DFT results

L12-ordered CrPt3 / PBEsol / density of states within about 0.4 eV of the Fermi energy: 1.096 states/eV per atom / spin polarisation in the vicinity of the Fermi level: 59.49 % / highest spin magnetic moment among all atomic sites: 2.664 μ_B / MAE per atom (> 0 for easy axis): 0.000 meV/atom / volumetric magnetocrystalline anisotropy Kmc (positive for easy axis, negative for easy plane): 0.000 MJ/m³ / orbital moment of the most magnetic element: 0.145 μ_B; vs experiment: ordered moment = 2.22 μB (for Cr, 300 K, ordered alloy)
MoSi3C4 (No. 1) / PBEsol / density of states within about 0.4 eV of the Fermi energy: 0.351 states/eV per atom
La2YPt2 (No. 127), neutral Pt-site vacancy, 30-atom simulation cell / vdW-DF-cx / density of states within about 0.4 eV of the Fermi energy: 1.017 states/eV per atom
Hf4Mn (I4/m), neutral C interstitial, 25-atom cell / r2SCAN+rVV10 / density of states within about 0.4 eV of the Fermi energy: 0.822 states/eV per atom
TiNb2WAl12 (Cmm2), neutral Al vacancy (next to 8 Al, 3 Nb and 1 W), 48-atom cell / r2SCAN-L / density of states within about 0.4 eV of the Fermi energy: 0.283 states/eV per atom
HfPo (P63/mmc), (11-20) surface, 9.3 Å film / r2SCAN+SOC / density of states within about 0.4 eV of the Fermi energy: 0.566 states/eV per atom
Ti7Sn4 (No. 166) / HSE06 / density of states within about 0.4 eV of the Fermi energy: 0.633 states/eV per atom
ZrVB4 (No. 191), Y on the Zr site, sublattice concentration 1/4 / r2SCAN / density of states within about 0.4 eV of the Fermi energy: 0.277 states/eV per atom